When Ti$_2$Pd$_2$Cu$_2$InGa (P$\bar{4}$m2) is calculated with r²SCAN, the energy above hull is 27 meV/atom, the cohesive energy is 4.26 eV/atom, the states at Fermi level is 0.47 per eV per atom, the unenhanced Sommerfeld coefficient is 8.88 mJ/(mol K²) and the density is 8.62 g/cm³. We ran r²SCAN+U on SrVO(PO$_4$) (C2/c) and found that its isochoric heat capacity (50 K) is 19.2 J/(mol K), its isochoric heat capacity (100 K) is 56.8 J/(mol K), its isochoric heat capacity (200 K) is 109.6 J/(mol K), its isochoric heat capacity (298 K) is 139.2 J/(mol K), its isochoric heat capacity (600 K) is 177.6 J/(mol K) and its isochoric heat capacity (1000 K) is 190.4 J/(mol K). When Sr$_2$NiGa (R3m) is calculated with r²SCAN+rVV10, the energy above hull is 28 meV/atom, the cohesive energy is 3.23 eV/atom, the states at Fermi level is 0.88 per eV per atom, the unenhanced Sommerfeld coefficient is 8.28 mJ/(mol K²) and the density is 4.02 g/cm³. When Pd$_6$Cu$_5$Se (Immm) is calculated with r²SCAN, the energy above hull is 41 meV/atom, the cohesive energy is 4.01 eV/atom, the states at Fermi level is 0.32 per eV per atom, the unenhanced Sommerfeld coefficient is 9.0 mJ/(mol K²) and the density is 10.44 g/cm³. When MnCrS$_4$ (P2/m) is calculated with r²SCAN+rVV10, the energy above hull is 71 meV/atom, the cohesive energy is 4.03 eV/atom, the states at Fermi level is 0.35 per eV per atom, the unenhanced Sommerfeld coefficient is 4.98 mJ/(mol K²) and the density is 3.58 g/cm³. When MgIn$_2$ (P2/m) is calculated with r²SCAN, the energy above hull is 17 meV/atom, the cohesive energy is 2.26 eV/atom, the states at Fermi level is 0.39 per eV per atom, the unenhanced Sommerfeld coefficient is 2.76 mJ/(mol K²) and the density is 5.91 g/cm³. When YRhBi2 (I4/mmm) is calculated with r²SCAN+rVV10, the energy above hull is 78 meV/atom, the cohesive energy is 4.43 eV/atom, the states at Fermi level is 0.53 per eV per atom, the unenhanced Sommerfeld coefficient is 5.04 mJ/(mol K²), the density is 10.33 g/cm³ and the formation energy with spin-orbit coupling is -0.580 eV/atom. When Mg3FeAl9Si5 (P-62m) is calculated with r²SCAN, the isochoric heat capacity (50 K) is 61 J/(mol K), the isochoric heat capacity (100 K) is 200 J/(mol K), the isochoric heat capacity (200 K) is 347 J/(mol K), the isochoric heat capacity (298 K) is 398 J/(mol K), the isochoric heat capacity (600 K) is 436 J/(mol K) and the isochoric heat capacity (1000 K) is 445 J/(mol K).